DFT results

When SrAu$_4$GaAl$_8$ in P4mm is calculated with r²SCAN, the volume of the conventional unit cell (Z = 1) is 267.3 Å³.

When Pb2STe in Pmm2 is calculated with PBEsol, the conventional cell volume (4 atoms) is 122.1 Å³ and the volume per atom is 30.52 Å³.

When Zn3S2Te in P3m1 is calculated with PBEsol, the unit cell volume (Z = 1) is 131.7 Å³.

We ran r²SCAN on Li$_2$Zn$_3$SnS$_6$ in P$\bar{4}$2$_1$m and found that its conventional cell volume is 495.6 Å³, its number of atoms in the cell is 24 and its volume per atom is 20.65 Å³.

We ran HSE06 on Pt4Ta3Nb in I4/mmm and found that its cell volume V (16 atoms) is 256.0 Å³.

When KTlMnBr$_4$ in P2$_1$/m is calculated with r2SCAN+U+rVV10, the conventional cell volume (14 atoms) is 464.0 Å³.

We ran r²SCAN on Mg$_2$ZrO$_4$ in C2/m and found that its unit cell volume (14 atoms) is 180.2 Å³.

We ran PBE on Fe6PtGe in P4/mmm and found that its volume of the conventional unit cell (8 atoms) is 99.76 Å³ and its volume per atom is 12.47 Å³.

When YScInN$_3$ in Imm2 is calculated with BLYP, the volume of the conventional unit cell is 163.3 Å³ and the number of formula units Z is 2.

When VWN in P4/nmm is calculated with WC, the unit cell volume (Z = 2) is 65.75 Å³.

We ran HSE06 on MgCu2GeTe4 in I-42m and found that its cell volume V (16 atoms) is 457.8 Å³.

We ran PBEsol on Li$_3$P in P6/mmm and found that its cell volume (Z = 1) is 77.68 Å³.

We ran r²SCAN on Be$_5$Se$_2$Te$_3$ in I$\bar{4}$m2 and found that its unit cell volume (20 atoms) is 408.8 Å³ and its volume per atom is 20.44 Å³.

We ran rVV10 on Rh2PtCuAl4 in C222 and found that its unit cell volume is 228.0 Å³ and its number of formula units Z is 2.

We ran PET-MAD-S 1.6 (machine-learned potential) on Ta2NbWO8 in P2/m and found that its unit cell volume (Z = 1) is 138.8 Å³.

When K$_2$SnCl$_6$ in P2$_1$/c is calculated with r²SCAN, the unit cell volume (Z = 2) is 509.0 Å³.